Task: estimate the DFT-r2SCAN result for trigonal Zr<sub>2</sub>NiAu<sub>3</sub>Al<sub>2</sub> (P3m1, No. 156).
Answer: compression modulus 151 GPa

Q: What does DFT-r2SCAN give for the 121Sb Mössbauer spectrum of Mn2Ti3Sb(PO4)6 (R3)?
A: The Sb IS vs. InSb is -10.15 mm/s, the Sb quadrupole coupling constant is 1.65 mm/s, the EFG tensor eigenvalue V<sub>zz</sub> for Sb is -3.77 ×10²¹ V/m² and the Sb-site field-gradient asymmetry parameter is 0.00.